Computed values

Task: estimate the r2SCAN+rVV10 result for Ca2ZnSb2 (space group Ibam).
Answer: average Bader volume of Ca 15.3 Å³, average Bader volume of Zn 16.4 Å³ and average Bader volume of Sb 46.3 Å³

Q: What does r2SCAN+rVV10 give for RbLu5Te8 (space group C2/m)?
A: The Lu–Te nearest-neighbor distance is 2.95 Å and the Rb–Te nearest-neighbor distance is 3.93 Å.